triclinic ordered Sn0.2Ge0.4Si0.4 in P1, no. 1 by DFT-PBEsol (remark: doubtful: it relaxed to a cell whose proportions differ from the given one's by over 8%) → unit cell volume (20 atoms) 473.4 Å³
AgCl in F-43m by MACE-MPA-0 (machine-learned potential) → cell volume (Z = 4) 224.7 Å³